DFT results

DFT-r2SCAN predicts that Sc8C3O3N (space group R-3m) has an E_hull of 17 meV atom⁻¹, a crystal binding energy relative to isolated atoms of 6.56 eV per atom, a density of states at the Fermi level of 0.19 per eV per atom, a γ_band of 6.9 mJ/(mol K²) and a D_calc of 3.99 g/cm³.
DFT-r2SCAN gives Ti5CuSb3 (space group P63/mcm) an E_hull of 0.0 meV atom⁻¹, a crystal binding energy relative to isolated atoms of 4.43 eV per atom, a density of states at the Fermi level of 0.53 per eV per atom, a γ_band of 11.25 mJ/(mol K²), a D_calc of 7.05 g/cm³ and a formation energy with SOC of -0.546 eV per atom.
DFT-r2SCAN predicts that CrV3Nb2 (space group R-3m) has an E_hull of 0.0 meV atom⁻¹, a crystal binding energy relative to isolated atoms of 5.11 eV per atom, a density of states at the Fermi level of 0.63 per eV per atom, a γ_band of 8.94 mJ/(mol K²) and a D_calc of 7.32 g/cm³.
DFT-r2SCAN predicts that Ni5ZrSi2 (space group Immm) has an E_hull of 104 meV atom⁻¹, a crystal binding energy relative to isolated atoms of 5.34 eV per atom, a density of states at the Fermi level of 0.63 per eV per atom, a γ_band of 11.84 mJ/(mol K²) and a D_calc of 7.35 g/cm³.
DFT-r2SCAN gives Sn4PdNi (space group P4/mmm) an E_hull of 14 meV atom⁻¹, a crystal binding energy relative to isolated atoms of 3.86 eV per atom, a density of states at the Fermi level of 0.37 per eV per atom, a γ_band of 5.16 mJ/(mol K²), a D_calc of 8.28 g/cm³ and a formation energy with SOC of -0.220 eV per atom.
DFT-r2SCAN predicts that Au2BaGe2 (space group I4/mmm) has an E_hull of 47 meV atom⁻¹, a crystal binding energy relative to isolated atoms of 3.81 eV per atom, a density of states at the Fermi level of 0.47 per eV per atom, a γ_band of 5.50 mJ/(mol K²), a D_calc of 9.64 g/cm³ and a formation energy with SOC of -0.503 eV per atom.
PBEsol+DMFT at 600 K with a fixed double counting gives Ti3Mn3N (space group Fd-3m) (double counting: fixed, bands: pbesol, kelvin: 600) a proportion of states on the magnetic ions at the poorer edge of the DMFT band gap, defined as 0 if the gap is absent or set by a broad band of 0.00 % and an electronic heat capacity coefficient by DMFT of 18.9 mJ/(mol K²).
DFT-r2SCAN predicts that Ca2In3Sn3 (space group Pmmm) has an E_hull of 42 meV atom⁻¹, a crystal binding energy relative to isolated atoms of 3.04 eV per atom, a density of states at the Fermi level of 0.48 per eV per atom, a γ_band of 8.96 mJ/(mol K²), a D_calc of 6.18 g/cm³ and a formation energy with SOC of -0.395 eV per atom.
PBEsol+DMFT predicts that Pd3Ta (space group P6_3/mmc) has a Sommerfeld constant of 5.052 mJ/(mol K²).
PBEsol+DMFT gives PdCr3 (space group Pm-3n) a Sommerfeld constant of 19.980 mJ/(mol K²).
PBEsol+DMFT gives NbSi2C3 (space group I-4m2) a Sommerfeld constant of 7.932 mJ/(mol K²).
PBEsol+DMFT gives PdMoTiHf (space group P4mm) (+1.2% (001) biaxial strain) a Sommerfeld constant of 7.172 mJ/(mol K²).
PET-OMAD-S (machine-learned potential) gives V6RhSi (space group Pm-3) a lowest optical phonon frequency at Γ (imaginary shown as negative) of 169.3 cm⁻¹, an average linear CTE at 300 K of 7.302 10⁻⁶/K, a Grüneisen parameter at 300 K of 1.512, a Cp (300 K) of 182.08 J/(mol K) and a 298.15 K entropy of 202.24 J/(mol K).
DFT-PBEsol predicts that Hf2TiB6 (space group P6/mmm) has a lowest optical phonon frequency at Γ (imaginary shown as negative) of 195.1 cm⁻¹, an average linear CTE at 300 K of 4.774 10⁻⁶/K, a Grüneisen parameter at 300 K of 1.352, a Cp (300 K) of 141.57 J/(mol K) and a 298.15 K entropy of 111.24 J/(mol K).
DFT-r2SCAN gives Zr3CoCu2 (space group Cmmm) an E_hull of 39 meV atom⁻¹, a crystal binding energy relative to isolated atoms of 5.11 eV per atom, a density of states at the Fermi level of 0.56 per eV per atom, a γ_band of 7.86 mJ/(mol K²) and a D_calc of 7.44 g/cm³.
PBEsol+DMFT gives Pd2La2O3N (space group Fmmm) a Sommerfeld constant of 5.128 mJ/(mol K²).
DFT-r2SCAN gives Co2Er5Te2 (space group Cmcm) an E_hull of 0.0 meV atom⁻¹, a density of states at the Fermi level of 0.49 per eV per atom, a γ_band of 10.35 mJ/(mol K²), a D_calc of 9.28 g/cm³ and a net magnetic moment excluding 4f moments of 0.07 μB per formula unit.
DFT-r2SCAN predicts that AuIr3La2Ge4 (space group P-4m2) has an E_hull of 64 meV atom⁻¹, a crystal binding energy relative to isolated atoms of 5.59 eV per atom, a density of states at the Fermi level of 0.48 per eV per atom, a γ_band of 11.4 mJ/(mol K²), a D_calc of 11.55 g/cm³ and a formation energy with SOC of -0.770 eV per atom.
PBEsol+DMFT gives Pd8SnGe (space group C2/m) a Sommerfeld constant of 8.24 mJ/(mol K²).
PET-MAD, harmonic, on a structure that the potential relaxed and DFT didn't gives Sn2Ga2Ti (space group Immm) an upper-to-lower edge frequency ratio of the lowest phonon band gap (machine-learning potential, 1 if no gap) of 1, a vibrational zero-point energy calculated with a machine learning force field of 25.6 meV atom⁻¹ and a MLIP vibrational entropy S_vib at 298 K of 195.5 J/(mol K).
PBEsol+DMFT predicts that CoCr2Ge (space group F-43m) has a Sommerfeld constant of 33.416 mJ/(mol K²).
DFT-PBEsol gives BiLi9Sb2 (space group Immm) an average linear CTE at 300 K of 33.09 10⁻⁶/K, a Grüneisen parameter at 300 K of 1.553, a Cp (300 K) of 276.5 J/(mol K) and a 298.15 K entropy of 338.2 J/(mol K).
PET-OMat, harmonic, on a structure that the potential relaxed and DFT didn't predicts that Cu3SnO5 (space group P21) has an upper-to-lower edge frequency ratio of the lowest phonon band gap (machine-learning potential, 1 if no gap) of 1.01, a vibrational zero-point energy calculated with a machine learning force field of 57.8 meV atom⁻¹ and a MLIP vibrational entropy S_vib at 298 K of 196.2 J/(mol K).
PBEsol+DMFT predicts that Hf2VC2N (space group Imm2) has a Sommerfeld constant of 7.608 mJ/(mol K²).
DFT-r2SCAN predicts that B20 cobalt monogermanide (CoGe) has a lattice vibrational entropy at 50 K of 3.2 J/(mol K), a lattice vibrational entropy at 100 K of 15.8 J/(mol K), a lattice vibrational entropy at 200 K of 40.4 J/(mol K), a lattice vibrational entropy at 298 K of 58.0 J/(mol K), a lattice vibrational entropy at 600 K of 91.6 J/(mol K) and a lattice vibrational entropy at 1000 K of 116.6 J/(mol K).
r²SCAN+rVV10, harmonic gives Sc3SbTe2 (space group Immm) a highest r2SCAN phonon frequency of 227 cm⁻¹, a phonon entropy at 298 K calculated with r2SCAN of 227.4 J/(mol K), a frequency of the most unstable phonon mode from r2SCAN (negative, or 0 if all modes are stable) of 0 cm⁻¹, an RMS displacement of Te along one axis at 0 K (r2SCAN) of 0.0379 Å, an average vibrational frequency of Te (r2SCAN) of 110 cm⁻¹ and a Te-sublattice mean force constant at the r2SCAN level of 107 N/m.
r²SCAN+rVV10 predicts that Y5As4Te (space group Immm) has an E_hull of 15 meV atom⁻¹, a crystal binding energy relative to isolated atoms of 5.46 eV per atom, a density of states at the Fermi level of 0.19 per eV per atom, a γ_band of 4.4 mJ/(mol K²), a D_calc of 5.72 g/cm³ and a formation energy with SOC of -1.808 eV per atom.
PBEsol+DMFT gives Pd2Co3La (space group Cmmm) (ε_[010] = -2%, uniaxial) a Sommerfeld constant of 153.84 mJ/(mol K²).
DFT-r2SCAN predicts that BiSc6P2S3 (space group C2/m) has an E_hull of 75 meV atom⁻¹, a crystal binding energy relative to isolated atoms of 5.24 eV per atom, a density of states at the Fermi level of 0.38 per eV per atom, a γ_band of 10.8 mJ/(mol K²), a D_calc of 4.49 g/cm³ and a formation energy with SOC of -1.733 eV per atom.
PBEsol+DMFT predicts that Sn3VSe8 (space group P-3m1) (-1.5% (0001) biaxial strain) has a Sommerfeld constant of 46.33 mJ/(mol K²).
DFT-r2SCAN predicts that Zn2CuIr (space group Cmmm) has an E_hull of 0.0 meV atom⁻¹, a crystal binding energy relative to isolated atoms of 3.72 eV per atom, a density of states at the Fermi level of 0.24 per eV per atom, a γ_band of 2.28 mJ/(mol K²), a D_calc of 12.22 g/cm³ and a formation energy with SOC of -0.216 eV per atom.
DFT-r2SCAN predicts that CrMoP (space group P-62m) has an E_hull of 85 meV atom⁻¹, a crystal binding energy relative to isolated atoms of 4.56 eV per atom, a density of states at the Fermi level of 0.66 per eV per atom, a γ_band of 4.68 mJ/(mol K²) and a D_calc of 7.63 g/cm³.